Calculated properties

Q: What does r2SCAN give for AuPt4Fe5 (space group No. 123)?
A: The shear modulus is 80.8 GPa, the E-modulus is 214 GPa, the Poisson's ratio is 0.32, the density is 14.8 g/cm³, the hydrostatic bulk modulus is 204 GPa and the universal elastic anisotropy (A_U) is 0.83.

Q: What does r2SCAN give for GaS (space group No. 58) (-1% axial strain in the [100] direction)?
A: The frequency of the lowest Γ-point optical mode (negative values denote imaginary frequencies) is 67.55 1/cm, the mean clamped-ion dielectric constant is 6.364 and the mean long-wavelength refractive index is 2.523.
In experiments on unstrained GaS (P63/mmc), the refractive index is 2.715 (at 633 nm). In experiments on unstrained GaS (hexagonal, P63/mmc), the electronic permittivity is 5.3 (along c).

Q: What does HSE06 give for MnSrAs (space group No. 129) (under 4.5 GPa) (remark: doubtful: it relaxed to a cell whose proportions differ from the given one's by over 8%)?
A: The near-Fermi-level density of states (DOS, window half-width ≈ 0.2 eV) is 0.255 states/eV per atom, the spin polarization ratio near the Fermi energy is -95.55 %, the G_Hill is 40.96 GPa, the Young's modulus (Voigt–Reuss–Hill average) is 100.5 GPa, the elastic stiffness coefficient c11 is 127.4 GPa and the elastic stiffness coefficient c12 is 43.47 GPa.

Q: What does r2SCAN give for Mg3Ba (space group No. 225) (remark: doubtful)?
A: The mean Fermi velocity ⟨v_F⟩ is 3.312 10⁵ m/s.